- AgInTe2 (space group I-42m, no. 121), (110) in-plane biaxial strain of -0.5%: DFT (PBEsol) (remark: doubtful) mean electronic relative permittivity 9.892, long-wavelength refractive index (mean over directions) 3.145 [lab value: unstrained AgInTe2 (I-42d): electronic permittivity = 11.9 (298 K); unstrained AgInTe2 (chalcopyrite, I-42d): refractive index = 3.4]